{"formula": "Hf3Ni4", "sg": "No. 139", "xc": "GGA-PBEsol", "density of states within about 0.2 eV of the Fermi level [states/eV per atom]": 0.948}
{"formula": "ScCd2", "sg": "No. 191", "xc": "WC+SOC", "density of states within about 0.2 eV of the Fermi level [states/eV per atom]": 0.744, "mean Fermi velocity [10⁵ m/s]": 4.818}